Computed values

We ran PBEsol+DMFT on NbPtS2Se2 in Pm and found that its maximum dynamically screened moment of a d shell in the paramagnetic state is 0.156 μB, its largest instantaneous d-electron local moment is 1.683 μB and its quasiparticle mass renormalisation is 1.057.

When TiIrCo4 in F-43m, No. 216 (-1.2% strain applied along the [001] axis) is calculated with PBEsol+DMFT, the maximum dynamically screened moment of a d shell in the paramagnetic state is 0.598 μB, the largest instantaneous d-electron local moment is 1.604 μB and the quasiparticle mass renormalisation is 1.792.

When Y2TaNbSn2 in P-4m2, No. 115 is calculated with PBEsol+DMFT, the maximum dynamically screened moment of a d shell in the paramagnetic state is 0.081 μB, the largest instantaneous d-electron local moment is 1.730 μB and the quasiparticle mass renormalisation is 1.022.

We ran PBEsol+DMFT on a Cl substitutional on O (Cl_O) (site 2 of 6) in SrLa3Ti4O12 in Pmm2, No. 25 (substituted fraction x = 1/24) and found that its maximum dynamically screened moment of a d shell in the paramagnetic state is 0.542 μB and its largest instantaneous d-electron local moment is 1.401 μB.